With r2SCAN+U+rVV10, we obtain for Fe2NiTlCl8 (space group No. 8) a hull distance of 77 meV/atom, a density of 3.60 g/cm³ and a DFT+SOC formation energy of -1.031 eV atom⁻¹.

Calculations on PtTiSe2Te2 (space group No. 156) with PBEsol+SOC yield an electronic DOS in a window of about ±0.2 eV centered on the Fermi energy of 0.414 states/eV per atom.